HSE06 gives S substituting for O in ZnO (Pm-3n) (1 in 12) a theoretical largest spacing between adjacent energy levels near the Fermi level of 2.431 eV and a theoretical E_gap (HOMO-LUMO) of 2.431 eV. Experiment gives undoped ZnO (phase not stated) a band gap of 3.44 eV (2 K).
r²SCAN predicts that O12Ti4Y3 (Im-3m) has a density of 4.78 g/cm3, an energy above the convex hull of competing phases of 199 meV/atom, an E_coh of 6.83 eV per atom and a DOS at the Fermi level of 0.22 per eV per atom.
HSE06@PBE gives Ag3AsO3 (R3c) a theoretical minimum direct band gap of 3.120 eV.
r²SCAN gives In2Mg (Immm) a density of states at the Fermi level of 0.37 per eV per atom.
r2SCAN+rVV10 predicts that CrH2O4V (C2/m) (temperature: 300) (remark: without scattering by spins) has a maximum directional lattice thermal conductivity at 300 K from the Boltzmann transport equation with r2SCAN of 67.41 W/m·K, an isotopically pure average lattice thermal conductivity at 300 K (r2SCAN, BTE) of 53.06 W/m·K, a r2SCAN phonon thermal conductivity in the a direction at 300 K from Boltzmann transport theory of 27.04 W/m·K, a r2SCAN lattice thermal conductivity κL in the b direction at 300 K from the phonon Boltzmann equation of 67.41 W/m·K and a κph ∥ c (300 K, BTE, r2SCAN) of 64.19 W/m·K.
r2SCAN+rVV10 predicts that Cs2TeS4 (C2/m) has an electron DOS effective mass of 0.71 m₀, an effective conduction band density of states (300 K) of 1.5e+19 cm^-3, an energy of the next conduction band above the lowest one of 0.47 eV, an effective mass (holes) of 1.1 m₀, a hole density-of-states effective mass of 4.8 m₀ and an effective DOS Nv (T = 300 K) of 2.7e+20 cm^-3.
r2SCAN+rVV10 gives Mg(H2PO2)2·6H2O (P42/nmc) a dNN(H–O) of 0.98 Å, a dNN(H–P) of 1.41 Å, a dNN(P–O) of 1.52 Å and a dNN(Mg–O) of 2.03 Å.
r²SCAN gives Ca2O6PtSc (P21/c) a dNN(Pt–O) of 1.98 Å, a dNN(Sc–O) of 2.07 Å and a dNN(Ca–O) of 2.33 Å.
HSE06 predicts that AlAs3GaIn2P (Pmm2) has a lowest zone-centre optic mode frequency (negative when imaginary) of 58.32 cm^-1.
r2SCAN with spin–orbit coupling predicts that holes in AgCuZnSiTe4 (I-4) (remark: The undoped crystal's own electrons and holes change the coefficient by 10 μV/K or more up to 10¹⁹ per cm³ at 600 K and up to 10¹⁹ at 900 K, and the second set's often at heavier doping and lower temperature too. Those values, of which some even have their sign reversed, hang on the gap, and on giving electrons and holes the same relaxation time. r2SCAN usually makes a gap too narrow. HSE06 gives these bands a gap of 0.79 eV) has a largest ratio of power factor to scattering time at 300 K with a thermopower of at least 100 μV/K in magnitude of 5.1 ×10¹⁰ W/(m K² s) and a largest ratio of power factor to scattering time at 600 K with a thermopower of at least 100 μV/K in magnitude of 19 ×10¹⁰ W/(m K² s).
r2SCAN+rVV10 predicts that FeMo2Te4 (P1) has a shear modulus G of 17.7 GPa, a modulus of elasticity of 46.4 GPa, a negative ratio of transverse to axial strain of 0.31, a density of 7.21 g/cm3, a bulk modulus −V(∂P/∂V) of 41.0 GPa and a universal anisotropic index of 4.3.
r2SCAN+U predicts that NiV4(PO4)6 (P-1) has a highest magnetic moment on any atom of 1.73 μ_B, a volume magnetization μ0M of 0.00 T and a ferromagnetic stabilization energy relative to the lowest competing magnetic order of -4 meV per magnetic atom.
r²SCAN predicts that hexagonal GaO3Y (P63cm) (at 600 K) has a lattice thermal conductivity (κl) along [100] of 4.7 W/m·K, a b-axis lattice thermal conductivity of 4.7 W/m·K and a κL,c of 7.2 W/m·K.
r²SCAN predicts that Ru5SiTa2 (Pbam) has a ħω_p of 3.23 eV, an rms band velocity at the Fermi level of 3.32 ×10⁵ m/s, a resistivity–mean free path product (ρλ) of 16.9 ×10⁻¹⁶ Ω m², a minimum plasma frequency of 2.78 eV, a largest intraband plasma frequency of 3.62 eV and a ρ × λ (best axis) of 12.5 ×10⁻¹⁶ Ω m².
r²SCAN gives In7Sc (Fm-3m) a volume per atom of 24.6 A^3/atom.
AM05 gives ZnN6 (C2) (-2% biaxial strain in the (001) plane) (remark: doubtful) an electron effective mass of 1.59 m₀.
r²SCAN predicts that BaMgCdF6 (Imma) has a Mg quadrupolar coupling magnitude of 5.78 MHz, a highest Mg NQR frequency of 1.69 MHz, an EFG Vzz (Cd) of -6.01 ×10²¹ V/m² and an EFG asymmetry parameter η at the Cd site of 0.45.
r2SCAN+U gives CoCO3 (Cmcm) a 11 component of the elastic stiffness tensor in Voigt notation of 154 GPa, a 12 component of the elastic stiffness tensor in Voigt notation of 86.8 GPa, a 13 component of the elastic stiffness tensor in Voigt notation of 65.7 GPa, a 22 component of the elastic stiffness tensor in Voigt notation of 208 GPa, a 23 component of the elastic stiffness tensor in Voigt notation of 113 GPa and a 33 component of the elastic stiffness tensor in Voigt notation of 208 GPa.
r²SCAN predicts that Pd4TaV3 (Pmm2) has a volume per atom of 14.8 A^3/atom.
r²SCAN predicts that GaPaS4 (I41/amd) has an electron effective mass of 1.10 m₀.
r²SCAN predicts that a (0001) slab of CRu3Tc2 (P-6m2) has an E_surf of 2.77 J m⁻².
r²SCAN predicts that BiIn2SbO8 (Cmmm) (at 600 K) has a frequency at 50% cumulative lattice thermal conductivity of 73 cm^-1 and a frequency at 90% cumulative lattice thermal conductivity of 207 cm^-1.
r²SCAN gives PbPuF6 (R-3m) an energy above the hull (EAH) of 74 meV/atom, an E_coh of 4.74 eV per atom, a density of 4.81 g/cm3 and a formation energy with SOC of -3.293 eV per atom.
r2SCAN+rVV10 gives the tetragonal TeO2(101)/tetragonal LaOF(001) interface an interface separation energy of 0.846 J m⁻², a minimum distance across the interface d_min of 2.16 Å and an interface dipole barrier of 0.222 eV.
r2SCAN+U+rVV10 predicts that CsW3Cl9 (P-3) has a Curie-Weiss temperature θCW of -6410 K.
r2SCAN with spin–orbit coupling predicts that p-type conduction in P2Se6Zr (R3) has a S at carrier concentration 1e+18 cm⁻³ and T = 900 K of 760 μV K⁻¹, a S at carrier concentration 1e+19 cm⁻³ and T = 900 K of 562 μV K⁻¹, a S at carrier concentration 1e+20 cm⁻³ and T = 900 K of 364 μV K⁻¹ and a S at carrier concentration 1e+21 cm⁻³ and T = 900 K of 166 μV K⁻¹.
r2SCAN with HSE06 band edges predicts that F on O's site in Bi2TeO6 (P21/c) (site 4e at 0.26 0.78 0.1, in equilibrium with the phases into which the crystal would decompose) has an E_form at the VBM (q = +1) of -1.58 eV, an E_form at the VBM (q = 0) of 1.96 eV and an E_form at the VBM (q = -1) of 4.75 eV.
r²SCAN gives AlIrMn2PtSi (P21/m) a compression modulus of 137 GPa.
GAM gives Mo2Se7Sr3 (I4/mmm) a net magnetic moment μ of 0.34 μB/atom.
r²SCAN gives Pb2PdS5U (Cmc21) a volume per atom of 24.4 A^3/atom.
r2SCAN50 predicts that a P-on-Cu substitution (P_Cu) in chalcopyrite AlCuSe2 (1 in 10) has a theoretical largest spacing between adjacent energy levels near the Fermi level of 3.986 eV and a theoretical E_gap (HOMO-LUMO) of 3.986 eV. As measured, undoped AlCuSe2 (chalcopyrite, I-42d) has a band gap of 2.67 eV (298 K).
r²SCAN gives GeMnV (Pnma) a mean atoms-in-molecules (AIM) basin volume for V of 11.5 Å^3, a mean atoms-in-molecules (AIM) basin volume for Mn of 12.4 Å^3 and a mean atoms-in-molecules (AIM) basin volume for Ge of 18.9 Å^3.